{"compound": "tetragonal perovskite potassium manganese fluoride", "space_group": "I4/mcm, tetragonal", "method": "r2SCAN+U", "unsigned quadrupole coupling constant (QCC) of Mn [MHz]": 1.97, "position of the highest-frequency peak in the manganese NQR spectrum [MHz]": 0.592}
{"compound": "Sc2Co2Zn", "space_group": "C2/c", "method": "DFT (r2SCAN)", "unsigned quadrupole coupling constant (QCC) of Co [MHz]": 19.1, "position of the highest-frequency peak in the cobalt NQR spectrum [MHz]": 4.02, "main component Vzz of the EFG tensor at Zn [×10²¹ V/m²]": -6.86, "asymmetry parameter η of the Zn EFG tensor": 0.43, "unsigned quadrupole coupling constant (QCC) of Zn [MHz]": 20.2, "position of the highest-frequency peak in the zinc NQR spectrum [MHz]": 5.87}
{"compound": "monoclinic ordered ZnIn0.5Ga0.5Cl3", "space_group": "C2/c, monoclinic", "method": "r2SCAN+rVV10", "unsigned quadrupole coupling constant (QCC) of In [MHz]": 8.09, "position of the highest-frequency peak in the indium NQR spectrum [MHz]": 1.32, "main component Vzz of the EFG tensor at Ga [×10²¹ V/m²]": 1.22, "asymmetry parameter η of the Ga EFG tensor": 0.34, "unsigned quadrupole coupling constant (QCC) of Ga [MHz]": 5.04, "position of the highest-frequency peak in the gallium NQR spectrum [MHz]": 2.57}
{"compound": "orthorhombic TiTa14Ru", "space_group": "Cmmm, orthorhombic", "method": "DFT (r2SCAN)", "unsigned quadrupole coupling constant (QCC) of Ru [MHz]": 9.52, "position of the highest-frequency peak in the ruthenium NQR spectrum [MHz]": 2.72}
{"compound": "tetragonal Sr2YCu2CrO8", "space_group": "P4/mmm, tetragonal", "method": "r2SCAN+U", "unsigned quadrupole coupling constant (QCC) of Cr [MHz]": 13.6, "position of the highest-frequency peak in the chromium NQR spectrum [MHz]": 6.80}
{"compound": "CaLa2Zn2", "space_group": "P4/mbm", "method": "DFT (r2SCAN)", "unsigned quadrupole coupling constant (QCC) of La [MHz]": 30.9, "position of the highest-frequency peak in the lanthanum NQR spectrum [MHz]": 6.13, "main component Vzz of the EFG tensor at Zn [×10²¹ V/m²]": 4.26, "asymmetry parameter η of the Zn EFG tensor": 0.60, "unsigned quadrupole coupling constant (QCC) of Zn [MHz]": 12.6, "position of the highest-frequency peak in the zinc NQR spectrum [MHz]": 3.55}
{"compound": "C6H12Li2O12S2", "space_group": "P-1", "method": "r2SCAN+rVV10", "unsigned quadrupole coupling constant (QCC) of S [MHz]": 2.47, "position of the highest-frequency peak in the sulfur NQR spectrum [MHz]": 1.25}
{"compound": "monoclinic C13H15NO4S", "space_group": "P21, monoclinic", "method": "r2SCAN+rVV10", "unsigned quadrupole coupling constant (QCC) of S [MHz]": 34.3, "position of the highest-frequency peak in the sulfur NQR spectrum [MHz]": 18.2}